DFT results

DFT-r2SCAN predicts that GdPt2 (Fd-3m) has a magnetic moment per formula unit of 7.15 μB.
r2SCAN+rVV10 predicts that Bi2SeCl (R-3m) has a magnetic moment per formula unit of 0.00 μB.
r2SCAN+rVV10 predicts that monoclinic KClO3 has a magnetic moment per formula unit of 0.00 μB.
DFT-r2SCAN predicts that L12 Fe3Ga has a magnetic moment per formula unit of 7.25 μB.
DFT-PBEsol gives MnHg8O (C2/m) a magnetic moment per formula unit of 0.00 μB.
DFT-r2SCAN predicts that BiMg2AlO6 (C2) has a magnetic moment per formula unit of 0.00 μB.
r2SCAN+rVV10 gives Ta4Nb4CoRu (No. 65) (remark: another spin order may be lower) a magnetic moment per formula unit of 1.15 μB.
DFT-HSE06 predicts that PtZr2O6 (P42/mnm) has a magnetic moment per formula unit of 0.00 μB.
DFT-r2SCAN predicts that ScZr14Ti (Amm2) has a magnetic moment per formula unit of 0.68 μB.
DFT (LDA) predicts that PdNi (No. 164) (remark: another spin order may be lower) has a magnetic moment per formula unit of 0.95 μB.
DFT-HSE06 gives Y3ScO6 (R-3) a magnetic moment per formula unit of 0.00 μB.
DFT-r2SCAN predicts that ScHfTi2N4 (P63/mmc) has a magnetic moment per formula unit of 0.00 μB.
DFT-r2SCAN gives MnNiO2 (P4/mmm) (remark: another spin order may be lower) a magnetic moment per formula unit of 6.61 μB.
r2SCAN+rVV10 gives BiXeBr3 (No. 227) a magnetic moment per formula unit of 0.00 μB.
rVV10 predicts that Mn2AlB2 MAB phase (remark: other calculations of this phase find no net moment) has a magnetic moment per formula unit of 0.66 μB.
DFT-PBE predicts that Pb2CdTeO6 (No. 14) has a magnetic moment per formula unit of 0.00 μB.
DFT-r2SCAN predicts that VFeGe (No. 12) has a magnetic moment per formula unit of 0.00 μB.
DFT-r2SCAN gives Cu6Fe2SnS8 (No. 115) (remark: not the ground state) a magnetic moment per formula unit of 7.32 μB.
DFT-r2SCAN gives Zr3PdGa3 (No. 12) a magnetic moment per formula unit of 0.00 μB.
DFT-r2SCAN predicts that AgBa2GaO5 (No. 123) has a magnetic moment per formula unit of 0.00 μB.
DFT-PBEsol gives CeLiGe (No. 194) (remark: another spin order may be lower) a magnetic moment per formula unit of 0.67 μB.
DFT-r2SCAN gives CoNiAs2 (No. 164) (remark: the magnetic order is undecided) a magnetic moment per formula unit of 0.00 μB.
r2SCAN+rVV10 gives K2Cr2SiSe6 (No. 12) a magnetic moment per formula unit of 0.00 μB.
DFT-r2SCAN predicts that MgMn5As4 (No. 115) (remark: the magnetic order is undecided) has a magnetic moment per formula unit of 5.0 μB.